Calculated properties

Compound; Space group; Functional; Result
NaPdUS3; Cmcm; r2SCAN; "cell volume 518.6 Å³; number of formula units Z 4"
CdZnW2O8; P2; PBE; "cell volume 148.1 Å³; number of formula units Z 1"
Pt3B; Pnma; PBEsol; cell volume (Z = 4) 207.7 Å³
CaMgCo2Cu2; Imm2; r2SCAN; "cell volume (Z = 2) 181.1 Å³; volume per atom 15.09 Å³"
monoclinic double perovskite Sr2YNbO6; -; r2SCAN; "cell volume 281.8 Å³; number of formula units Z 2"
ReO3-type WO3; -; PBEsol; cell volume (Z = 1) 54.84 Å³
elpasolite Rb2NaCoF6; -; r²SCAN+U; cell volume (40 atoms) 593.2 Å³
Fe3Ru5Co2Ni4; Amm2; PET-OMat-S (machine-learned potential); "cell volume (Z = 2) 334.8 Å³; volume per atom 11.96 Å³"
Hf2AsTe2; R-3m; optB86b-vdW; "cell volume (hexagonal axes) 381.4 Å³; number of formula units Z 3"
TaMoRh8; Cmmm; vdW-DF-cx; "cell volume 284.6 Å³; number of formula units Z 2"
Ba4MnO5; Pmmn; r2SCAN; cell volume (Z = 2) 383.4 Å³
Mg3Pb3S5Se; P3m1; PBEsol; "cell volume 263.3 Å³; number of atoms in the cell 12"
BaY5Sb2Te4; P4/mmm; r2SCAN; cell volume (Z = 1) 379.3 Å³
rutile NbO2; -; MACE-MPA-0 (machine-learned potential); "cell volume (Z = 2) 73.37 Å³; volume per atom 12.23 Å³"
AgTaO3; Cmcm; PW91; "cell volume 353.3 Å³; number of atoms in the cell 20"
tiemannite (HgSe); -; PBE; "cell volume (8 atoms) 246.6 Å³; volume per atom 30.83 Å³"